DFT results

We ran r²SCAN on AgAu2Sn3Sb3 in R3m, #160 and found that its unit cell volume (hexagonal axes, Z = 3) is 679.3 Å³.